NbW [Fd3̄m] was studied in rSCAN, where its volume of the unit cell (Z = 8) equals 267.6 Å³.
Ag₈Ga₃Li₄Zn [Pm3̄m] was studied in SevenNet-0 (machine-learned potential), where its volume of the unit cell (16 atoms) equals 259.4 Å³.
AsKMg [P4/nmm] was studied in PET-OMat-S (machine-learned potential), where its volume of the unit cell equals 165.1 Å³, its number of formula units Z equals 2 and its volume per atom equals 27.52 Å³.
Within rev-vdW-DF2, TbInO3 [P63cm] is found to have a volume of the unit cell (Z = 6) of 427.8 Å³.
Within r2SCAN, Ba9Sc2Si6O24 [R-3] is found to have a volume of the unit cell (hexagonal axes) of 1859 Å³ and a number of formula units Z of 3.
Sc3TiPt2 [P4/mmm] was studied in MACE-MPA-0 (machine-learned potential), where its volume of the unit cell equals 110.7 Å³, its number of atoms in the cell equals 6 and its volume per atom equals 18.46 Å³.
Hf₅N₈Na₂Sc₂ [P3̄m1] was studied in r2SCAN, where its volume of the unit cell (Z = 1) equals 219.6 Å³ and its volume per atom equals 12.92 Å³.
K2Os2O9 [P-1] was studied in r²SCAN+U, where its volume of the unit cell equals 406.6 Å³ and its number of formula units Z equals 2.
Within HSE06, C₈Si₅Ti₃ [P3m1] is found to have a volume of the unit cell (Z = 1) of 180.1 Å³.
PdRu2O4 [P21/c] was studied in r2SCAN, where its volume of the unit cell (Z = 8) equals 630.6 Å³.
Lu2FeNi3B4C2 [C222] was studied in PET-OMat-S (machine-learned potential), where its volume of the unit cell equals 253.5 Å³, its number of atoms in the cell equals 24 and its volume per atom equals 10.56 Å³.
Au₃Ga₂Ni₃ [Pmmm] was studied in r2SCAN, where its volume of the unit cell (8 atoms) equals 111.5 Å³ and its volume per atom equals 13.94 Å³.